Calculated properties

Cs2KRbPt2C4 (Cm), -3% biaxial strain in the (010) plane by r²SCAN -> lowest q = 0 optical phonon frequency ν_opt (minus sign if imaginary) -27.60 cm-1
orthorhombic Sr3P4(010) with a hexagonal Cr2AlC(0001) overlayer by r²SCAN+rVV10 -> minimum interfacial distance 2.29 Å, dipole-induced potential shift at the interface 1.58 eV
C6H20Cl2N4O4S (C2/c, #15) by r²SCAN+rVV10 -> nitrogen 2p occupation number per atom 3.0, occupied N 2p band center relative to the valence band maximum -5.21 eV, sulfur 3p occupation number per atom 1.2, occupied S 3p band center relative to the valence band maximum -5.48 eV, chlorine 3p occupation number per atom 5.1, occupied Cl 3p band center relative to the valence band maximum -3.18 eV
TmHfF7 (P21) by r²SCAN -> Vzz at the Hf nucleus -5.25 ×10²¹ V/m², Hf-site field-gradient asymmetry parameter 0.87, modulus of the hafnium nuclear quadrupole coupling e²Qq/h 428 MHz, highest NQR transition frequency for Hf 84.2 MHz
YSc2Hf3N6 (C2/m) by r²SCAN -> stiffness matrix element C44 181 GPa, stiffness matrix element C55 180 GPa, stiffness matrix element C66 176 GPa, stiffness matrix element C15 -14.7 GPa, stiffness matrix element C25 13.7 GPa, stiffness matrix element C35 1.0 GPa
TaNbS (tantalum niobium sulfide) (P4mm, #99), (1+1) SL by HSE06+D3(BJ) -> calculated Eg 0.00 eV
Ba-Ru-Zn compound BaRuZn3 (Imma, #74) by r²SCAN -> ε′(633 nm) -3.6, imaginary permittivity ε″ at 633 nm 12
MgTi4AlC2 (magnesium titanium aluminum carbide) (P-6m2, #187) by MACE-MPA-0 (machine-learned potential) -> compression modulus 123 GPa
Fe4ZnGe (C2/m) by r²SCAN -> net magnetic moment μ 1.68 μB per atom
C11H19ClN2Pd (P-1, #2) by r²SCAN+rVV10 shifted to the HSE06 gap -> refractive index for 589 nm light polarised at an angle of 35° to the a-axis 1.66, 589 nm refractive index for polarization 26° off the c-axis 1.88, n(589 nm) at 52° from the b axis 1.92
FrFeSe2 (francium iron selenide) (C2/c, #15) by r²SCAN+rVV10 shifted to the HSE06 gap -> refractive index at 589 nm for light polarized along b 2.42, refractive index (589 nm, nearly ⊥ bc plane) 2.45, 589 nm refractive index for polarization 4° off the c-axis 2.84
Ti2Ag5B2 (titanium silver boride) (P-3m1, #164), spin-orbit: if heavy by r²SCAN -> ρ(300 K) for 8 nm × 8 nm wire (r2SCAN, SOC-corrected where applicable) 12.1 micro-ohm cm
SmCuO2 (R-3m), at 300 K by r²SCAN -> third-order anharmonic force in classically sampled thermal configurations as a percent of the harmonic force 20, four-phonon scattering as a percentage of all scattering of heat-carrying phonons 23, 100 × κC/(κP + κC) 1
rhombohedral SnSb2Te4(0001) with a hexagonal NbAu2(11-20) overlayer by r²SCAN+rVV10 -> minimum interfacial distance 2.66 Å, dipole-induced potential shift at the interface 0.57 eV
Co-Pt-Cu compound CoPt2Cu2 (P-3m1, #164) by EAM (force field) -> compression modulus 170 GPa
WNi4Pd2Zn (P-4m2) by MACE-MPA-0 (machine-learned potential) -> lowest q = 0 optical phonon frequency ν_opt (minus sign if imaginary) 100.2 cm-1
Ca-Ag-Mg compound Ca2AgMg (Amm2, #38) by GGA-PBEsol -> lowest q = 0 optical phonon frequency ν_opt (minus sign if imaginary) 85.25 cm-1
Rb3V2Br9 (rubidium vanadium bromide) (P63/mmc, #194), (0001) surface plane, terminated by Rb over 3 Br, from the bulk band edges by r²SCAN+U+rVV10 -> E_vac − E_CBM 5.07 eV
P (Cmce, #64) by HSE -> calculated Eg (1L) 1.52 eV
alpha-Ce2S3 by r²SCAN -> Ce 5d partial density of states at the Fermi level per eV per Ce atom 0.013, Ce 4f partial density of states at the Fermi level per eV per Ce atom 0.46, S 3p partial density of states at the Fermi level per eV per S atom 0.004
CaYAl3O7 (calcium yttrium aluminum oxide) (Cmm2, #35) by r²SCAN -> ν of the strongest IR band 794 cm-1, IR intensity of the most intense mode 1057 km/mol, total infrared intensity 7866 km/mol, largest ωLO among the polar modes 968 cm-1
C14H15ClO2S (P-1, #2) by r²SCAN+rVV10 -> Bader partial charge averaged over C sites 0.06 e, Bader partial charge averaged over H sites 0.04 e, Bader partial charge averaged over O sites -1.24 e, Bader partial charge averaged over S sites 1.36 e, Bader partial charge averaged over Cl sites -0.27 e
La-Ru-Ir compound La2Ru3Ir (R-3m, #166) by r²SCAN -> modulus of the ruthenium nuclear quadrupole coupling e²Qq/h 79.4 MHz, highest NQR transition frequency for Ru 23.8 MHz
amorphous Si3N4, Hf on Si's site, mean over sites by HSE (remark: this method missed its lab check in oxides; a learned potential made the glass; only 2 of 6 sites gave a value) -> vertical CTL (-1 → 0) vs. VBM 2.01 eV, vertical defect level below Ec, charge state -1 to 0 2.04 eV
Cu2NiGeO4 (P2/m) by r²SCAN+U -> ΔE to next VB (same spin) 0.09 eV
Cs4Y3ScSe8 (cesium yttrium scandium selenide) (R-3m, #166) by r²SCAN+rVV10 shifted to the HSE06 gap -> calculated absorption onset relative to the band gap 0.70 eV, optical absorption edge at 10 μm⁻¹ (direct transitions only) 3.35 eV, α at 589 nm (direct transitions only) 0.00 per μm, ideal PCE at 0.5 μm absorber thickness (direct transitions only) 3.8 %
Na3IrF6 (sodium iridium fluoride) (P21/c, #14) by r²SCAN -> electron effective mass along b 5.8 m_e, effective electron mass at 8° to the c direction 7.4 m_e, me* (8° from a*) 11 m_e
Ac4AlTe3 (actinium aluminum telluride) (Pm-3m, #221) by r²SCAN+rVV10 -> N(EF) 0.28 per eV per atom
Co3Sn2S2 (R-3m), (0001) surface, ending in half a plane of Sn over S by r²SCAN -> tensile surface stress τ averaged over in-plane directions 2.0 N/m
La-Rh-Ag-In compound La3RhAg2In3 (P31m, #157), point defect Sn_{In}, 1 out of 9 by PET-OMAD-S (machine-learned potential) -> substitution energy E_sub -0.68 eV
Ga3AlSeTe5 (Cm, #8), point defect Sb_{Se}, 1 out of 5 by r²SCAN+rVV10 -> total spin magnetic moment of the cell 1 Bohr magnetons, highest spin moment of any atom 0.346 Bohr magnetons
CuSnOS (P4/nmm, #129) by r²SCAN+rVV10 -> Drude plasma frequency 3.22 eV, √⟨v_F²⟩ 4.73 ×10⁵ m/s, ρλ 23.9 ×10⁻¹⁶ Ω m², ωp,min 0.68 eV, ωp,max 3.91 eV, product of resistivity and electron mean free path along the most favourable axis 16.4 ×10⁻¹⁶ Ω m²